First-principles data

r²SCAN predicts that Al₁₅Cu₂Ga₃La₅ (I4mm, #107) has a lanthanum 5d density of states at the Fermi energy per eV per lanthanum atom of 0.79, a lanthanum 4f density of states at the Fermi energy per eV per lanthanum atom of 0.17, a copper 3d density of states at the Fermi energy per eV per copper atom of 0.066, a gallium 4s density of states at the Fermi energy per eV per gallium atom of 0.19, a gallium 4p density of states at the Fermi energy per eV per gallium atom of 0.30 and an aluminum 3p density of states at the Fermi energy per eV per aluminum atom of 0.23. PET-OMAD-S (machine-learned potential) gives HgIn₂Pt₃ (P4/mmm, #123) (+3% biaxial strain in the (001) plane) a strain energy of 2.367 meV/atom and a direction-averaged in-plane stress σ_ip (positive for tension) of 0.499 GPa. r²SCAN predicts that O₆Tl₂U (P321, #150) has a rigidity modulus of 13 GPa and an elastic modulus (E) of 37 GPa. r2SCAN+SOC predicts that ordered Ba₀.₅Ca₀.₅Se (R3m, #160) has a valence-band spin splitting of 0.00 meV and a spin splitting of the conduction band of 0.00 meV.